Calculated properties

Compound & Symmetry & System & Functional & Remark & Result \\
\hline
BaYRh4 & F-43m & - & r²SCAN & - & atomic volume 18.8 A^3/atom \\
Ca2I3Br & P-3m1 & - & r2SCAN+rVV10 & - & me* (DOS) 2.1 m_0; effective density of states in the conduction band at 300 K 7.9e+19 cm⁻³; gap to the next-higher conduction band 0.00 eV; mh* 1.1 m_0; mh* (DOS) 1.5 m_0; VB effective density of states at 300 K 4.8e+19 cm⁻³ \\
MgSn2Te3 & Fddd & - & r2SCAN with spin–orbit coupling & - & hole-band spin splitting 0.00 meV; spin-splitting coefficient αVB 0.00 eV Å; CB spin splitting 0.00 meV; linear spin-splitting coefficient of the conduction band 0.00 eV Å \\
ordered Ba0.75Ca0.25Se & Cmmm & - & HSE06 & - & calculated bandgap 2.73 eV \\
Ca13Pt2 & P-1 & - & r²SCAN & - & D(EF) with spin-orbit interaction 0.87 per eV per atom; cohesive energy Ec including the spin-orbit interaction 2.81 eV atom⁻¹ \\
CaScAg4 & Cmmm & - & r²SCAN & - & R(450 nm) 44 %; R(550 nm) 52 %; R(633 nm) 53 %; R(650 nm) 52 % \\
cubic Ge (110)/tetragonal Bi2O2Se (103) interface & - & - & r2SCAN+rVV10 with HSE06 band edges & - & hole barrier from the film into the substrate 0.960 eV; electron barrier from the substrate into the film 0.683 eV \\
W5Mo7 & P2/m & - & r²SCAN & - & CIE L* 80; CIELAB red-green coordinate a* 1; b* coordinate in CIELAB colour space 1; C* (CIELAB color) 1 \\
C17H17ClIN3O & Cc & - & r2SCAN+rVV10 & - & shortest H–I distance 2.78 Å \\
BaYAu2Sb2 & P-3m1 & - & r2SCAN+rVV10 & - & ħω_p (intraband, unscreened) 2.41 eV; smallest principal value of unscreened ħω_p 1.02 eV; energy of the lowest-lying plasmon 11.67 eV; total solar absorptance of an opaque surface 55 %; visible light transmission (VLT) through a 10 nm film 24 %; hyperbolic bandwidth 0.00 eV \\
CuI & P-3m1 & - & r2SCAN+rVV10 & - & area-normalized exfoliation energy 16.3 meV/Å^2; E_exf 59 meV atom⁻¹; monolayer ionization potential 4.92 eV; single-layer electron affinity 2.34 eV \\
Ti5SiSb2 & I4/mcm & - & r²SCAN & - & mean atoms-in-molecules (AIM) charge on Ti 1.01 e; mean atoms-in-molecules (AIM) charge on Si -1.66 e; mean atoms-in-molecules (AIM) charge on Sb -1.71 e \\
CaCdSnO4 & Imma & - & r2SCAN shifted to the HSE06 gap & - & refractive index extrapolated to infinite wavelength 1.88; high-frequency dielectric constant 3.53; refractive index n (λ = 589 nm) 1.92; long-wavelength birefringence 0.033; birefringence at a wavelength of 589 nm 0.036; Abbe number (νd) 31 \\
PbTi3O7 & P21/m & Ti on Pb's site, in the growth that favours it most & r2SCAN with HSE06 band edges & further charges may be stable & formation energy in the +2 charge state with the Fermi level at the valence band maximum -3.18 eV; formation energy in the +1 charge state with the Fermi level at the valence band maximum -0.32 eV \\
Cr2O3 & Pbcn & - & r2SCAN+U & - & principal component of the electric field gradient at the chromium site 1.62 ×10²¹ V/m²; Cr quadrupolar asymmetry parameter ηQ 0.85; magnitude of the Cr quadrupole coupling constant 5.87 MHz; highest zero-field quadrupole resonance frequency of the Cr nuclei 3.26 MHz \\
Ni2SnS3 & P-3m1 & - & r²SCAN & - & D(EF) with spin-orbit interaction 0.30 per eV per atom \\
hexagonal CuS (0001) on top of cubic TiW (100) [bcc (100)] & - & - & r2SCAN+rVV10 & - & work of separation (WoS) 5.37 J m⁻²; shortest interatomic distance across the interface 2.38 Å; CPD -0.108 eV \\
NbPt3Zn2 & P4/mmm & - & r²SCAN & - & bulk modulus 210 GPa \\
Sr3MgPd8 & R3m & - & r²SCAN & - & calculated bandgap 0.00 eV \\
Ca2GeSe3 & Immm & - & HSE06 with spin–orbit coupling & - & a-axis Seebeck coefficient αa (undoped, T = 900 K) -431 μV/K; thermoelectric power of the undoped crystal parallel to the b axis at 900 K -447 μV/K \\
MnSnO(PO4) & P-1 & - & r2SCAN+U & - & 3d-projected electron count per Mn site in the occupied bands 5.2; DOS-weighted average of E − E_VBM over occupied Mn 3d states -2.17 eV; 5s-projected electron count per Sn site in the occupied bands 1.0; DOS-weighted average of E − E_VBM over occupied Sn 5s states -6.39 eV; 5p-projected electron count per Sn site in the occupied bands 1.2; DOS-weighted average of E − E_VBM over occupied Sn 5p states -4.54 eV \\
Nd2Zn6Ge3 & P-62m & - & r²SCAN & - & D(EF) 0.12 per eV per atom \\
CaCdGa3 & I-4m2 & - & LDA & - & DOS near EF (about ±0.2 eV) 0.202 states/eV per atom \\
Te2Se & P6_3mc & n-type conduction & HSE06 with spin–orbit coupling & - & thermopower S with 1e+18 carriers/cm³ at 300 K -285 μV/K; thermopower S with 1e+19 carriers/cm³ at 300 K -117 μV/K; thermopower S with 1e+20 carriers/cm³ at 300 K -73 μV/K \\
Th2B2C3 & Pnnm & electrons & r2SCAN with spin–orbit coupling & The undoped crystal's own electrons and holes change the coefficient by 10 μV/K or more up to 10²¹ per cm³ at 300 K, up to 10²¹ at 600 K and up to 10²¹ at 900 K, and the second set's often at heavier doping and lower temperature too. Those values hang on the overlap, and on giving electrons and holes the same relaxation time. r2SCAN can close a real gap. HSE06 gives these bands no gap & thermopower S with 1e+18 carriers/cm³ at 300 K -18 μV/K; thermopower S with 1e+19 carriers/cm³ at 300 K -18 μV/K; thermopower S with 1e+20 carriers/cm³ at 300 K -18 μV/K; thermopower S with 1e+21 carriers/cm³ at 300 K -15 μV/K \\
CaSc2O4 & Fd-3m & N on O's site & r2SCAN with HSE06 band edges & further charges may be stable & (+2/0) CTL above the VBM 1.37 eV; (+2/0) CTL below the CBM 4.20 eV; (0/−1) CTL above the VBM 2.19 eV; (0/−1) CTL below the CBM 3.38 eV \\
HfPdNi2Ge2 & P4mm & - & revTPSS & doubtful: it includes the strain energy of another functional's geometry & formation enthalpy -0.54 eV atom⁻¹ \\
Mn2GaC & R3m & - & r²SCAN & - & principal component of the electric field gradient at the gallium site -9.00 ×10²¹ V/m²; Ga quadrupolar asymmetry parameter ηQ 0.00; magnitude of the Ga quadrupole coupling constant 37.2 MHz; highest zero-field quadrupole resonance frequency of the Ga nuclei 18.6 MHz; principal component of the electric field gradient at the carbon site 0.52 ×10²¹ V/m²; C quadrupolar asymmetry parameter ηQ 0.00 \\
L21 Au2MnIn & - & - & r²SCAN & - & bulk modulus 113 GPa \\
MgFePt2 & P4/mmm & - & r²SCAN & - & total magnetic moment per atom 0.00 μB/atom \\
CrPSe3S & C2/m & 600 K & r2SCAN+rVV10 & - & κL along a 4.1 W m-1 K-1; κL along b 2.7 W m-1 K-1; lattice part of the thermal conductivity along c 0.70 W m-1 K-1 \\
C4H4CaO6 & C2/c & sulfur replacing oxygen, at (0.1, 0.46, 0.8), Wyckoff 8f, μi from equilibrium with the crystal's decomposition phases & r2SCAN+rVV10 with HSE06 band edges & - & formation energy in the 0 charge state with the Fermi level at the valence band maximum 1.25 eV \\